## Ti3Ta3Sn2 (#25)
DFT-r2SCAN results
energy span of the magnon dispersion: 383 meV

## Gd2W2O9 (#14)
DFT-r2SCAN results
ΔHf: -3.0 eV per atom
observed: formation enthalpy -3795 kJ/mol (298 K)